DFT results

When Sr(ClO3)2 (Fdd2) is measured, the formation enthalpy is -766 kJ/mol, or -0.882 eV/atom (single crystal, 298 K).
Task: estimate the r2SCAN+rVV10 result for orthorhombic Sr(ClO₃)₂ (Fdd2).
Answer: E_f -0.9 eV/atom

Q: What does r2SCAN+rVV10 give for GeNb3Te3 (P63/m)?
A: The E_f is -0.5 eV/atom.

Q: What does PBEsol give for cubic Ge₂Si (Fm3̄m)?
A: The E_f is 0.3 eV/atom.

Task: estimate the PBEsol result for MgNb2Si2 (P4/mbm).
Answer: E_f -0.5 eV/atom

Q: What does r2SCAN give for tetragonal Li₄FeO₅ (I4/m)?
A: The E_f is -1.7 eV/atom.

Task: estimate the r2SCAN result for trigonal Li₂ZnGe₃ (P3m1).
Answer: E_f -0.2 eV/atom

Q: What does r2SCAN+rVV10 give for rhombohedral NaThS₂ (R3̄m)?
A: The E_f is -1.9 eV/atom.

Q: What does HSEsol give for AcCuMgS3 (Cmcm)?
A: The E_f is -1.7 eV/atom.

Q: What does r2SCAN give for tetragonal K₆BaS₄ (P4₂/nmc)?
A: The E_f is -1.4 eV/atom.

Q: What does r2SCAN give for tetragonal Lu₂Y₂AgAu₃ (P4̄m2)?
A: The E_f is -0.8 eV/atom.

Q: What does r2SCAN give for cubic LiAu₂In (Fm3̄m)?
A: The E_f is -0.4 eV/atom.

Task: estimate the HSE06 result for orthorhombic LiCdP (Pnma).
Answer: E_f -0.4 eV/atom